Simulation summary

crystal & symmetry & method & remark & E$_{onset}$ (direct absorption, α = 1/μm) [eV] & theoretical absorption onset energy minus bandgap [eV] & E$_{onset}$ (direct absorption, α = 10/μm) [eV] & absorption coefficient at 589 nm from direct transitions [per μm] & η$_{max}$ of an ideal 0.5 μm thick solar cell (direct transitions only) [%] \\
\hline
Cs$_{3}$Rb$_{2}$TlCl$_{6}$ & C2/m, #12 & r2SCAN+rVV10 shifted to the HSE06 gap & - & 5.20 & 0.13 & 5.69 & 0.00 & 0.0 \\
P$_{2}$N$_{6}$H$_{10}$S & P2$_{1}$/c, #14 & r2SCAN+rVV10 shifted to the HSE06 gap & - & 6.11 & 0.46 & 6.66 & 0.00 & 0.0 \\
Li2CaP2O7 & R32 & r2SCAN shifted to the HSE06 gap & - & 7.68 & 0.75 & 8.78 & 0.00 & 0.0 \\
Li2VCl4 & Cmmm & r2SCAN+U shifted to the HSE06 gap & - & 4.75 & 0.28 & 5.69 & 0.00 & 0.0 \\
C12A7 & I$\bar{4}$, #82 & r2SCAN shifted to the HSE06 gap & - & 5.54 & 2.37 & 6.15 & 0.00 & 1.0 \\
MgVF$_{4}$ & Cmmm, #65 & r2SCAN+U shifted to the HSE06 gap & - & 5.97 & 1.96 & 6.02 & 0.00 & 0.0 \\
Ho(C$_{2}$O$_{4}$)F·4H$_{2}$O & C2/c, #15 & r2SCAN+rVV10 shifted to the HSE06 gap & 4f levels left out & 5.80 & 0.10 & 6.54 & 0.00 & 0.0 \\
KPb$_{2}$BiCl$_{8}$ & P2/m, #10 & r2SCAN+rVV10 shifted to the HSE06 gap & - & 4.12 & 0.42 & 4.23 & 0.00 & 0.0 \\
Rb$_{2}$(OH)I & P2$_{1}$/m, #11 & r2SCAN+rVV10 shifted to the HSE06 gap & - & 4.70 & 0.11 & 5.94 & 0.00 & 0.0 \\
magnesium dititanate & C2/c, #15 & r2SCAN shifted to the HSE06 gap & - & 4.55 & 0.21 & 4.64 & 0.00 & 0.0 \\
YMo$_{2}$F$_{11}$ & Ibam, #72 & r2SCAN+U shifted to the HSE06 gap & - & 3.78 & 0.92 & 4.64 & 0.00 & 1.0 \\
CaU(PO$_{4}$)$_{2}$ & Pnma, #62 & r2SCAN+U shifted to the HSE06 gap & - & 3.41 & 0.16 & 6.28 & 0.00 & 1.1 \\
RbPdInF$_{6}$ & C2, #5 & r2SCAN shifted to the HSE06 gap & - & 3.63 & 0.04 & 6.35 & 0.00 & 0.3 \\
C$_{17}$H$_{16}$N$_{2}$ & I4$_{1}$, #80 & r2SCAN+rVV10 shifted to the HSE06 gap & - & 4.25 & 0.00 & 4.29 & 0.00 & 0.0 \\
Cs$_{3}$Ho$_{2}$YS$_{6}$ & C2/m, #12 & r2SCAN+rVV10 shifted to the HSE06 gap & 4f levels left out & 3.63 & 0.61 & 3.78 & 0.00 & 0.7 \\
BaUTiO$_{6}$ & P2$_{1}$/c, #14 & r2SCAN shifted to the HSE06 gap with spin–orbit coupling & - & 3.60 & 0.05 & 4.06 & 0.00 & 0.8 \\
C14H18BrNO3 & P-1 & r2SCAN+rVV10 shifted to the HSE06 gap & - & 3.56 & 0.04 & 4.40 & 0.00 & 1.0 \\
C$_{28}$H$_{36}$N$_{2}$ & P$\bar{1}$, #2 & r2SCAN+rVV10 shifted to the HSE06 gap & - & 5.26 & 0.03 & 5.26 & 0.00 & 0.0 \\
MgSnGe$_{2}$Cl$_{8}$ & P$\bar{1}$, #2 & r2SCAN+rVV10 shifted to the HSE06 gap & - & 3.84 & 0.21 & 4.05 & 0.00 & 0.2 \\
FrTa(PO$_{4}$)$_{2}$ & C2/m, #12 & r2SCAN shifted to the HSE06 gap & - & 5.28 & 0.21 & 5.47 & 0.00 & 0.0 \\
zinc hexafluorogermanate & R$\bar{3}$, #148 & r2SCAN shifted to the HSE06 gap & - & 7.87 & 0.60 & 8.51 & 0.00 & 0.0 \\
bismuth tantalate & C2/c, #15 & r2SCAN shifted to the HSE06 gap with spin–orbit coupling & - & 3.37 & 0.24 & 3.56 & 0.00 & 1.7 \\
C13H19ClO4 & P21 & r2SCAN+rVV10 shifted to the HSE06 gap & - & 5.81 & 0.01 & 6.13 & 0.00 & 0.0 \\
LaTeO4Cl & C2/m & r2SCAN shifted to the HSE06 gap & - & 3.88 & 0.14 & 4.64 & 0.00 & 0.2 \\
Na$_{4}$H$_{2}$O & Pbam, #55 & r2SCAN shifted to the HSE06 gap & - & 3.72 & 0.21 & 4.25 & 0.00 & 0.4 \\
ordered RbBr$_{0.8}$Cl$_{0.2}$ & I4/mmm, #139 & r2SCAN+rVV10 shifted to the HSE06 gap & - & 5.61 & 0.04 & 6.45 & 0.00 & 0.0 \\
C6H6N6S & P21/c & r2SCAN+rVV10 shifted to the HSE06 gap & - & 4.79 & 0.01 & 4.97 & 0.00 & 0.0 \\
C$_{9}$H$_{10}$ClFO$_{2}$S & P$\bar{1}$, #2 & r2SCAN+rVV10 shifted to the HSE06 gap & - & 4.97 & 0.06 & 5.10 & 0.00 & 0.0 \\
Mg$_{2}$Al$_{3}$MoS$_{8}$ & R$\bar{3}$m, #166 & r2SCAN shifted to the HSE06 gap & - & 3.02 & 0.27 & 3.22 & 0.00 & 4.5 \\
Ba2V2TeO10 & Pbca & r2SCAN shifted to the HSE06 gap & - & 4.36 & 0.09 & 4.62 & 0.00 & 0.0 \\
lead metavanadate & Pnma, #62 & r2SCAN shifted to the HSE06 gap & - & 3.50 & 0.13 & 3.60 & 0.00 & 1.3 \\
Li$_{2}$CeO$_{3}$ & Cmmm, #65 & r2SCAN shifted to the HSE06 gap & - & 4.69 & 0.34 & 4.80 & 0.00 & 0.0 \\